First-principles data

- hexagonal CoO, double counting: following, kelvin: 600: PBEsol+DMFT at 600 K, paramagnetic E$_g$ (DMFT, paramagnetic) 2.5 eV, largest long-time local moment (z component, paramagnetic DMFT) 2.9 Bohr magnetons, maximum DMFT instantaneous local moment √⟨m_z²⟩ 2.88 Bohr magnetons
- MgGeO$_3$ (C2/m, #12): r2SCAN meta-GGA electron effective mass for density of states calculations 0.38 mₑ, electron effective mass in the lightest direction 0.31 mₑ, maximum directional electron effective mass 0.43 mₑ, splitting between the lowest and next conduction bands at the conduction band minimum 1.99 eV, valence-band DOS effective mass 6.23 mₑ, lowest hole effective mass in any crystal direction 3.38 mₑ
- Zr$_7$Sn intermetallic (P$\bar{6}$m2, #187): r2SCAN meta-GGA density 6.86 g/cm³, E$_{hull}$ (compound itself excluded from the hull) 64 meV atom⁻¹, cohesive energy E$_c$ 5.53 eV/atom, total density of states (TDOS) at E$_F$ 0.90 per eV per atom
- platinum gallium phosphide Pt$_5$GaP (P4/mmm, #123): HSE06 hybrid DFT calculated E$_{gap}$ 0.00 eV
- NH4Cu2F5 (Cc): r2SCAN meta-GGA largest local moment 0.75 Bohr magnetons, saturation magnetization 0.00 T, energy of the lowest non-ferromagnetic order relative to the ferromagnetic state -20 meV per magnetic atom
- manganese gallium nitride Mn$_3$GaN (Pm$\bar{3}$m, #221): DFT-LDA net magnetization 0.52 μB per atom
- cubic InP (F$\bar{4}$3m, #216): DFT (PBE) directionally averaged hole effective mass (harmonic mean) 0.095 mₑ; vs lab value: hole mass = 0.4 m_e (298 K)
- lead zinc sulfide PbZnS$_2$ (P$\bar{4}$m2, #115): DFT (PBEsol) lowest Γ-point phonon frequency excluding acoustic modes (imaginary reported as negative) 53.74 cm^-1